Co2Rh (Cm, no. 8); r²SCAN (remark: metallic, and in good metals electrons carry most of the heat); bulk modulus divided by modulus of rigidity: 2.42; longitudinal wave speed cL: 5.88 km s⁻¹; shear sound velocity: 3.04 km s⁻¹; mean sound velocity vm: 3.40 km s⁻¹; Debye temp.: 442 K; κL,min: 1.3 W m-1 K-1
Rb4BeO3 (P-1, no. 2); r²SCAN; bulk modulus divided by modulus of rigidity: 2.38; longitudinal wave speed cL: 3.48 km s⁻¹; shear sound velocity: 1.81 km s⁻¹; mean sound velocity vm: 2.02 km s⁻¹; Debye temp.: 221 K; κL,min: 0.53 W m-1 K-1
Mg5Ag4Ga (P4/mmm); r²SCAN (remark: metallic, and in good metals electrons carry most of the heat); bulk modulus divided by modulus of rigidity: 2.62; longitudinal wave speed cL: 4.21 km s⁻¹; shear sound velocity: 2.12 km s⁻¹; mean sound velocity vm: 2.37 km s⁻¹; Debye temp.: 269 K; κL,min: 0.68 W m-1 K-1
NiPd(BO3)2 (R-3, no. 148); r2SCAN+U; bulk modulus divided by modulus of rigidity: 1.87; longitudinal wave speed cL: 7.71 km s⁻¹; shear sound velocity: 4.31 km s⁻¹; mean sound velocity vm: 4.80 km s⁻¹; Debye temp.: 687 K; κL,min: 2.1 W m-1 K-1
MgPdAuGa (F-43m, no. 216); r²SCAN (remark: metallic, and in good metals electrons carry most of the heat); bulk modulus divided by modulus of rigidity: 4.20; longitudinal wave speed cL: 3.93 km s⁻¹; shear sound velocity: 1.67 km s⁻¹; mean sound velocity vm: 1.89 km s⁻¹; Debye temp.: 224 K; κL,min: 0.64 W m-1 K-1
Ca2ScInO5 (Cmc21, no. 36); r²SCAN; bulk modulus divided by modulus of rigidity: 2.22; longitudinal wave speed cL: 5.48 km s⁻¹; shear sound velocity: 2.91 km s⁻¹; mean sound velocity vm: 3.25 km s⁻¹; Debye temp.: 406 K; κL,min: 1.1 W m-1 K-1
Ta2GaN (P63/mmc, no. 194); r²SCAN (remark: metallic, and in good metals electrons carry most of the heat); bulk modulus divided by modulus of rigidity: 2.12; longitudinal wave speed cL: 5.30 km s⁻¹; shear sound velocity: 2.85 km s⁻¹; mean sound velocity vm: 3.18 km s⁻¹; Debye temp.: 397 K; κL,min: 1.1 W m-1 K-1
TmAgGe (P-62m); r²SCAN (remark: metallic, and in good metals electrons carry most of the heat); bulk modulus divided by modulus of rigidity: 1.62; longitudinal wave speed cL: 4.25 km s⁻¹; shear sound velocity: 2.47 km s⁻¹; mean sound velocity vm: 2.74 km s⁻¹; Debye temp.: 301 K; κL,min: 0.70 W m-1 K-1
Ir2NiGe (Fmmm); r²SCAN (remark: metallic, and in good metals electrons carry most of the heat); bulk modulus divided by modulus of rigidity: 2.79; longitudinal wave speed cL: 4.93 km s⁻¹; shear sound velocity: 2.43 km s⁻¹; mean sound velocity vm: 2.73 km s⁻¹; Debye temp.: 343 K; κL,min: 0.97 W m-1 K-1
C10H5Ag2N3O4 (Cc); r2SCAN+rVV10; bulk modulus divided by modulus of rigidity: 2.28; longitudinal wave speed cL: 3.84 km s⁻¹; shear sound velocity: 2.02 km s⁻¹; mean sound velocity vm: 2.26 km s⁻¹; Debye temp.: 306 K; κL,min: 0.91 W m-1 K-1
TbFeGe2 (P21/m, no. 11); r²SCAN (remark: metallic, and in good metals electrons carry most of the heat); bulk modulus divided by modulus of rigidity: 2.21; longitudinal wave speed cL: 4.31 km s⁻¹; shear sound velocity: 2.29 km s⁻¹; mean sound velocity vm: 2.56 km s⁻¹; Debye temp.: 289 K; κL,min: 0.71 W m-1 K-1
Fe3NiB2 (Fmm2, no. 42); r²SCAN (remark: metallic, and in good metals electrons carry most of the heat); bulk modulus divided by modulus of rigidity: 1.74; longitudinal wave speed cL: 7.58 km s⁻¹; shear sound velocity: 4.33 km s⁻¹; mean sound velocity vm: 4.81 km s⁻¹; Debye temp.: 688 K; κL,min: 2.1 W m-1 K-1